First-principles data

1. trigonal SnC (P3m1, trigonal): LDA unit cell volume 311.3 Å³, number of formula units Z 10
2. monoclinic Sc3In3AlN7 (Cm, monoclinic): PET-MAD-S 1.6 (machine-learned potential) unit cell volume (28 atoms) 320.0 Å³, volume per atom 11.43 Å³